Computed values

We ran PBEsol on Ag$_2$In$_2$SSe$_3$ in C2 and found that its cell volume V is 421.4 Å³ and its number of formula units Z is 2.